* ordered Ga0.25Al0.75As (space group P-43m), Pd_{i} defect: the study of a defect in DD-RSH-CAM (in r2SCAN's lattice) defect's donor level by DD-RSH-CAM, below the conduction-band bottom 1.80 eV